Calculated properties

DFT-r2SCAN run on FrSr₂IO₆ (R3) finished: conduction-band density-of-states effective mass = 0.56 m_e, effective conduction band density of states (300 K) = 1e+19 cm⁻³, energy separation to the next conduction band = 2.69 eV, effective mass of a hole (m*h) = 15 m_e, valence band DOS mass = 20 m_e, effective density of states for holes at T = 300 K = 2.2e+21 cm⁻³
r2SCAN+rVV10 run on trigonal AlPO₄(10-10) on top of cubic C(110), coincidence cell 2 finished: minimum distance across the interface d_min = 1.46 angstrom